DFT (r2SCAN) gives Sc4GeS3 (I4/mmm, no. 139) a volume of the conventional unit cell of 296.6 Å³ and a number of atoms in the cell of 16.
HSEsol gives CdCl2 (P-3m1, no. 164) a volume of the unit cell (Z = 1) of 79.50 Å³.
PET-MAD-S 1.6 (machine-learned potential) gives PtPd3 (Cmmm) a unit-cell volume (8 atoms) of 119.9 Å³.
PET-OMAD-S (machine-learned potential) gives AgPdSc2 (P4/mmm, no. 123) a conventional cell volume (Z = 1) of 73.36 Å³.
DFT (r2SCAN) gives FeB-type HfSi (Pnma) a unit cell volume (8 atoms) of 135.3 Å³ and a volume per atom of 16.91 Å³.
PET-OMAD-S (machine-learned potential) predicts that In5SbAlN7 (R3m, no. 160) has a unit cell volume (hexagonal axes, Z = 3) of 516.2 Å³ and a volume per atom of 12.29 Å³.
r2SCAN+U predicts that TiFeO3 (Cc, no. 9) has a cell volume V of 210.6 Å³, a number of formula units Z of 4 and a volume per atom of 10.53 Å³.
hybrid DFT (HSE06) gives Mg2CaAsSb (P3m1, no. 156) a conventional cell volume (Z = 1) of 129.4 Å³ and a volume per atom of 25.87 Å³.
LAK gives Ba2ScTaO6 (P4/mmm) a conventional cell volume (Z = 1) of 144.1 Å³.
MACE-MPA-0 (machine-learned potential) gives Nb4Fe2NiPtSn4 (I-4) a conventional cell volume (Z = 2) of 439.2 Å³.
DFT (r2SCAN) gives Hg7Se5Te2 (R3m) a volume of the unit cell (hexagonal axes, 42 atoms) of 1316 Å³.
rigid-ion Morse (force field) gives Si3GeO8 (P21212, no. 18) a unit cell volume of 351.3 Å³ and a number of formula units Z of 2.
GFN1-xTB (tight binding) gives ordered Ga0.875Al0.125As (P-4m2, no. 115) a unit cell volume (16 atoms) of 380.8 Å³.
r2SCAN+rVV10 gives IrBrCl2 (C2/m, no. 12) a unit cell volume of 374.9 Å³ and a number of atoms in the cell of 16.
DFT-LDA gives Co5Cu (C2/m, no. 12) a cell volume (12 atoms) of 121.8 Å³.
DFT (r2SCAN) predicts that FeNa3KH6 (R-3m, no. 166) has a unit-cell volume (hexagonal axes, Z = 3) of 468.3 Å³.
r2SCAN+rVV10 gives ScIrS3 (C2/m) a cell volume (Z = 12) of 1129 Å³.
DFT (r2SCAN) gives GaZn2Ti3 (Cmmm, no. 65) a cell volume V (12 atoms) of 185.5 Å³ and a volume per atom of 15.46 Å³.
DFT (r2SCAN) predicts that YbK2Cl4 (I4/mmm, no. 139) has a cell volume of 448.1 Å³ and a number of atoms in the cell of 14.
vdW-DF-cx predicts that Sn3Se2S (P21/m, no. 11) has a volume of the unit cell of 303.0 Å³, a number of atoms in the cell of 12 and a volume per atom of 25.25 Å³.
BLYP gives Sn3Ge4S3Se4 (R3m) (remark: doubtful: it relaxed to a cell whose proportions differ from the given one's by over 8%) a volume of the conventional unit cell (hexagonal axes, Z = 3) of 1164 Å³ and a volume per atom of 27.71 Å³.
DFT (r2SCAN) predicts that HfBaSi3O9 (P63, no. 173) has a volume of the conventional unit cell (Z = 2) of 421.1 Å³.
DFT (r2SCAN) predicts that CuAgF6 (P312, no. 149) has a volume of the conventional unit cell (Z = 1) of 94.79 Å³.
DFT (PBE) predicts that HgSO4 (Pmn21, no. 31) has a conventional cell volume of 167.8 Å³, a number of formula units Z of 2 and a volume per atom of 13.98 Å³.